Computed values

* C14H18BrNO3 (space group P-1): r2SCAN+rVV10 electron density-of-states effective mass 9.4 m₀, effective density of states at the conduction band edge at room temperature 7.3e+20 cm^-3, energy separation to the next conduction band 0.00 eV, effective hole mass 19 m₀, hole density-of-states effective mass 9.2 m₀, effective valence band density of states (300 K) 7e+20 cm^-3
* SrZr(AsO4)2 (space group C2/m): r2SCAN meta-GGA electron density-of-states effective mass 1.7 m₀, effective density of states at the conduction band edge at room temperature 5.6e+19 cm^-3, energy separation to the next conduction band 0.84 eV, effective hole mass 4.9 m₀, hole density-of-states effective mass 8.5 m₀, effective valence band density of states (300 K) 6.2e+20 cm^-3
* Cd3O2Cl2 (space group P21/c): r2SCAN meta-GGA electron density-of-states effective mass 0.25 m₀, effective density of states at the conduction band edge at room temperature 3.1e+18 cm^-3, energy separation to the next conduction band 2.98 eV, effective hole mass 1.7 m₀, hole density-of-states effective mass 2.9 m₀, effective valence band density of states (300 K) 1.2e+20 cm^-3
* KMnCrCl5 (space group C2/c): r2SCAN+U+rVV10 electron density-of-states effective mass 3.4 m₀, effective density of states at the conduction band edge at room temperature 1.6e+20 cm^-3, energy separation to the next conduction band of the same spin 0.56 eV, E_CBM(opposite spin) − E_CBM 1.86 eV, effective hole mass 15 m₀, hole density-of-states effective mass 9.6 m₀
* BaCl4 (space group P-1): r2SCAN+rVV10 electron density-of-states effective mass 10 m₀, effective density of states at the conduction band edge at room temperature 8e+20 cm^-3, energy separation to the next conduction band 0.00 eV, effective hole mass 2.6 m₀, hole density-of-states effective mass 3.2 m₀, effective valence band density of states (300 K) 1.5e+20 cm^-3
* K3Sm(PO4)2 (space group P21/m): r2SCAN meta-GGA electron density-of-states effective mass 0.85 m₀, effective density of states at the conduction band edge at room temperature 2e+19 cm^-3, energy separation to the next conduction band 0.35 eV, effective hole mass 11 m₀, hole density-of-states effective mass 16 m₀, effective valence band density of states (300 K) 1.7e+21 cm^-3
* RbY2AgS4 (space group Cmcm): r2SCAN+rVV10 electron density-of-states effective mass 1.5 m₀, effective density of states at the conduction band edge at room temperature 4.4e+19 cm^-3, energy separation to the next conduction band 0.00 eV, effective hole mass 0.88 m₀, hole density-of-states effective mass 1.2 m₀, effective valence band density of states (300 K) 3.3e+19 cm^-3
* AgCu3O2 (space group R-3m): r2SCAN meta-GGA electron density-of-states effective mass 3.2 m₀, effective density of states at the conduction band edge at room temperature 1.4e+20 cm^-3, energy separation to the next conduction band 1.03 eV, effective hole mass 1.0 m₀, hole density-of-states effective mass 2.2 m₀, effective valence band density of states (300 K) 8.1e+19 cm^-3
* Eu(OH)3 (space group P63/m): r2SCAN meta-GGA electron density-of-states effective mass 20 m₀, effective density of states at the conduction band edge at room temperature 2.3e+21 cm^-3, energy separation to the next conduction band of the same spin 0.00 eV, E_CBM(opposite spin) − E_CBM 3.73 eV, effective hole mass 4.2 m₀, hole density-of-states effective mass 4.7 m₀
* KPtPS4 (space group I4/mcm): r2SCAN+rVV10 electron density-of-states effective mass 1.3 m₀, effective density of states at the conduction band edge at room temperature 3.8e+19 cm^-3, energy separation to the next conduction band 0.60 eV, effective hole mass 1.9 m₀, hole density-of-states effective mass 2.1 m₀, effective valence band density of states (300 K) 7.9e+19 cm^-3
* Ge(BF4)2 (space group C2/m): r2SCAN+rVV10 electron density-of-states effective mass 2.6 m₀, effective density of states at the conduction band edge at room temperature 1e+20 cm^-3, energy separation to the next conduction band 0.54 eV, effective hole mass 3.1 m₀, hole density-of-states effective mass 7.7 m₀, effective valence band density of states (300 K) 5.4e+20 cm^-3
* ScTaPt2Sn2 (space group Pmn21): r2SCAN meta-GGA electron density-of-states effective mass 1.4 m₀, effective density of states at the conduction band edge at room temperature 4.3e+19 cm^-3, energy separation to the next conduction band 0.00 eV, effective hole mass 0.82 m₀, hole density-of-states effective mass 1.2 m₀, effective valence band density of states (300 K) 3.5e+19 cm^-3
* RbCuPuTe3 (space group Cmcm): r2SCAN+rVV10 electron density-of-states effective mass 11 m₀, effective density of states at the conduction band edge at room temperature 9.1e+20 cm^-3, energy separation to the next conduction band of the same spin 0.00 eV, effective hole mass 2.1 m₀, hole density-of-states effective mass 4.8 m₀, effective valence band density of states (300 K) 2.6e+20 cm^-3
* Li5AmO5 (space group C2/m): r2SCAN meta-GGA electron density-of-states effective mass 7.9 m₀, effective density of states at the conduction band edge at room temperature 5.6e+20 cm^-3, energy separation to the next conduction band of the same spin 0.21 eV, effective hole mass 10 m₀, hole density-of-states effective mass 11 m₀, effective valence band density of states (300 K) 9.2e+20 cm^-3
* SrCuCo2F8 (space group Cmmm): r2SCAN+U electron density-of-states effective mass 19 m₀, effective density of states at the conduction band edge at room temperature 2e+21 cm^-3, energy separation to the next conduction band of the same spin 2.33 eV, effective hole mass 7.4 m₀, hole density-of-states effective mass 12 m₀, effective valence band density of states (300 K) 9.8e+20 cm^-3
* K2Na2F5 (space group C2/m): r2SCAN meta-GGA electron density-of-states effective mass 22 m₀, effective density of states at the conduction band edge at room temperature 2.6e+21 cm^-3, hole density-of-states effective mass 26 m₀, effective valence band density of states (300 K) 3.4e+21 cm^-3, spacing between the uppermost valence band and the next one of like spin 0.00 eV, separation of the valence-band edges of the two spin channels 0.03 eV
* K2Hg2TeO6 (space group C2/m): r2SCAN meta-GGA electron density-of-states effective mass 0.41 m₀, effective density of states at the conduction band edge at room temperature 6.5e+18 cm^-3, energy separation to the next conduction band 3.33 eV, effective hole mass 5.5 m₀, hole density-of-states effective mass 9.0 m₀, effective valence band density of states (300 K) 6.8e+20 cm^-3
* RbAcTiS4 (space group P21/m): r2SCAN+rVV10 electron density-of-states effective mass 3.9 m₀, effective density of states at the conduction band edge at room temperature 1.9e+20 cm^-3, energy separation to the next conduction band 0.13 eV, effective hole mass 1.4 m₀, hole density-of-states effective mass 3.0 m₀, effective valence band density of states (300 K) 1.3e+20 cm^-3
* Y6NiI10 (space group P-1): r2SCAN+rVV10 electron density-of-states effective mass 1.4 m₀, effective density of states at the conduction band edge at room temperature 4.2e+19 cm^-3, energy separation to the next conduction band 0.05 eV, effective hole mass 1.9 m₀, hole density-of-states effective mass 2.4 m₀, effective valence band density of states (300 K) 9.6e+19 cm^-3
* Rb2AlPu3O12 (space group R-3m): r2SCAN meta-GGA electron density-of-states effective mass 4.1 m₀, effective density of states at the conduction band edge at room temperature 2.1e+20 cm^-3, energy separation to the next conduction band of the same spin 0.00 eV, E_CBM(opposite spin) − E_CBM 0.46 eV, effective hole mass 38 m₀, hole density-of-states effective mass 14 m₀
* Hf2RuPdBi2 (space group I-42d): r2SCAN meta-GGA electron density-of-states effective mass 0.14 m₀, effective density of states at the conduction band edge at room temperature 1.3e+18 cm^-3, energy separation to the next conduction band 0.56 eV, effective hole mass 0.45 m₀, hole density-of-states effective mass 1.1 m₀, effective valence band density of states (300 K) 2.9e+19 cm^-3
* C16H19BrN2O2 (space group P21): r2SCAN+rVV10 electron density-of-states effective mass 8.8 m₀, effective density of states at the conduction band edge at room temperature 6.5e+20 cm^-3, energy separation to the next conduction band 0.00 eV, effective hole mass 12 m₀, hole density-of-states effective mass 7.0 m₀, effective valence band density of states (300 K) 4.6e+20 cm^-3
* TlPr(SeO3)2 (space group C2/c): r2SCAN meta-GGA electron density-of-states effective mass 2.0 m₀, effective density of states at the conduction band edge at room temperature 7.2e+19 cm^-3, energy separation to the next conduction band 0.22 eV, effective hole mass 3.0 m₀, hole density-of-states effective mass 7.3 m₀, effective valence band density of states (300 K) 5e+20 cm^-3
* Cs2Rb2ZnAs2 (space group R-3m): r2SCAN+rVV10 electron density-of-states effective mass 0.28 m₀, effective density of states at the conduction band edge at room temperature 3.8e+18 cm^-3, energy separation to the next conduction band 1.43 eV, effective hole mass 1.6 m₀, hole density-of-states effective mass 3.2 m₀, effective valence band density of states (300 K) 1.5e+20 cm^-3
* BaYCuS3 (space group Cmcm): r2SCAN meta-GGA electron density-of-states effective mass 0.66 m₀, effective density of states at the conduction band edge at room temperature 1.4e+19 cm^-3, energy separation to the next conduction band 0.51 eV, effective hole mass 1.0 m₀, hole density-of-states effective mass 1.1 m₀, effective valence band density of states (300 K) 3e+19 cm^-3
* KCa2Cd2Sb3 (space group Pnma): r2SCAN+rVV10 electron density-of-states effective mass 0.37 m₀, effective density of states at the conduction band edge at room temperature 5.6e+18 cm^-3, energy separation to the next conduction band 0.43 eV, effective hole mass 0.48 m₀, hole density-of-states effective mass 0.64 m₀, effective valence band density of states (300 K) 1.3e+19 cm^-3
* Tl3Nd2YTe6 (space group C2/m): r2SCAN+rVV10 electron density-of-states effective mass 2.3 m₀, effective density of states at the conduction band edge at room temperature 8.6e+19 cm^-3, energy separation to the next conduction band 0.13 eV, effective hole mass 0.22 m₀, hole density-of-states effective mass 0.22 m₀, effective valence band density of states (300 K) 2.5e+18 cm^-3
* Ba3BN3 (space group P4/mmm): r2SCAN meta-GGA electron density-of-states effective mass 0.53 m₀, effective density of states at the conduction band edge at room temperature 9.6e+18 cm^-3, energy separation to the next conduction band 0.79 eV, effective hole mass 0.83 m₀, hole density-of-states effective mass 2.3 m₀, effective valence band density of states (300 K) 9e+19 cm^-3
* FeAt2 (space group Ibam): r2SCAN+rVV10 electron density-of-states effective mass 6.0 m₀, effective density of states at the conduction band edge at room temperature 3.7e+20 cm^-3, energy separation to the next conduction band of the same spin 0.03 eV, effective hole mass 11 m₀, hole density-of-states effective mass 12 m₀, effective valence band density of states (300 K) 1e+21 cm^-3
* PdScF6 (space group P-1): r2SCAN meta-GGA electron density-of-states effective mass 9.7 m₀, effective density of states at the conduction band edge at room temperature 7.6e+20 cm^-3, energy separation to the next conduction band of the same spin 0.54 eV, effective hole mass 17 m₀, hole density-of-states effective mass 12 m₀, effective valence band density of states (300 K) 1.1e+21 cm^-3
* Sr3Ce2ZrN6 (space group C2/m): r2SCAN meta-GGA electron density-of-states effective mass 1.4 m₀, effective density of states at the conduction band edge at room temperature 4e+19 cm^-3, energy separation to the next conduction band 0.13 eV, effective hole mass 1.5 m₀, hole density-of-states effective mass 3.4 m₀, effective valence band density of states (300 K) 1.6e+20 cm^-3
* K4PbF6 (space group R-3c): r2SCAN meta-GGA electron density-of-states effective mass 7.5 m₀, effective density of states at the conduction band edge at room temperature 5.1e+20 cm^-3, energy separation to the next conduction band 0.00 eV, effective hole mass 7.6 m₀, hole density-of-states effective mass 9.2 m₀, effective valence band density of states (300 K) 7e+20 cm^-3